DFT results

Formula; Symmetry; Case; Theory; Seebeck coefficient with 10¹⁹ electrons per cm³ at 600 K by AMSET [μV/K]; Peak power factor with electrons at 600 K by AMSET [μW/(cm K²)]; Peak power factor with electrons at 600 K by AMSET along the best axis [μW/(cm K²)]; Ratio of the best axis's peak power factor with electrons at 600 K by AMSET to the worst axis's at that doping; Peak figure of merit with electrons at 600 K for an assumed lattice
ordered Mg0.25Hg0.75As4; P1, #1; temperature: 600, bands: hse06, carriers: electrons, doping: 19; AMSET without the carriers' screening of phonons (r²SCAN's bands fitted to HSE06's, with spin-orbit coupling); -373; 18.0; 18.9; 1.1; 0.76